{"formula": "BaIr2Zn5", "sg": "Immm", "xc": "r2SCAN", "states at the Fermi level [per eV per atom]": 0.41}
{"formula": "Y3Ru2Tl", "sg": "P4/mmm", "xc": "r2SCAN", "states at the Fermi level [per eV per atom]": 0.51}
{"formula": "Y3NiGa5", "sg": "P-62m", "xc": "r2SCAN", "states at the Fermi level [per eV per atom]": 0.25}
{"formula": "YMg2Co", "sg": "P-1", "xc": "r2SCAN", "states at the Fermi level [per eV per atom]": 0.64}
{"formula": "Zr5Ir2Bi2", "sg": "Cmce", "xc": "r2SCAN", "states at the Fermi level [per eV per atom]": 0.78}
{"formula": "Fr2NaCdF6", "sg": "Fm-3m", "xc": "r2SCAN", "states at the Fermi level [per eV per atom]": 0.67}
{"formula": "CaPtCd2", "sg": "Pnma", "xc": "r2SCAN", "states at the Fermi level [per eV per atom]": 0.46}
{"formula": "MoOF2", "sg": "Immm", "xc": "r2SCAN+U+rVV10", "states at the Fermi level [per eV per atom]": 0.10}
{"formula": "Mg12Au2Ga5", "sg": "C2/m", "xc": "r2SCAN", "states at the Fermi level [per eV per atom]": 0.32}
{"formula": "La2MgPt6B", "sg": "R-3m", "xc": "r2SCAN", "states at the Fermi level [per eV per atom]": 0.29}
{"formula": "Au5Ge2Te7", "sg": "C2", "xc": "r2SCAN+rVV10", "states at the Fermi level [per eV per atom]": 0.27}
{"formula": "La3Pd5", "sg": "Cmcm", "xc": "r2SCAN", "states at the Fermi level [per eV per atom]": 0.45}
{"formula": "Zr3Nb2Ge3", "sg": "P63/mcm", "xc": "r2SCAN", "states at the Fermi level [per eV per atom]": 0.56}
{"formula": "VPdSi", "sg": "Pnma", "xc": "r2SCAN", "states at the Fermi level [per eV per atom]": 0.095}
{"formula": "Ti5Ta4Nb2", "sg": "P-1", "xc": "r2SCAN", "states at the Fermi level [per eV per atom]": 1.41}
{"formula": "Cu3Zn2Al2", "sg": "R-3m", "xc": "r2SCAN", "states at the Fermi level [per eV per atom]": 0.26}